monoclinic AuGeAs2 [C2/m], at 5 GPa by r²SCAN-L => density of states within about 0.2 eV of the Fermi level 0.341 states/eV per atom, mean Fermi velocity 9.109 10⁵ m/s
monoclinic NpSrBa2S6 [P2_1/c] by r²SCAN+rVV10 shifted to the HSE06 gap => refractive index at 589 nm (at 59° from a) 2.92, refractive index at 589 nm (along b) 3.05, refractive index at 589 nm (at 25° from c) 3.35
trigonal ordered Mg0.5Zn0.5Se [P3m1], CB electrons by r²SCAN + SOC => Seebeck coefficient at 600 K (doping 1e+18 per cm³) -355 μV/K, Seebeck coefficient at 600 K (doping 1e+19 per cm³) -171 μV/K, Seebeck coefficient at 600 K (doping 1e+20 per cm³) -53 μV/K
orthorhombic ThCuTlSe3 [Cmcm], thorium-site samarium (Sm_Th), in the growth that favours it most by r²SCAN+rVV10 with HSE06 band edges => formation energy with Fermi level in mid gap -0.31 eV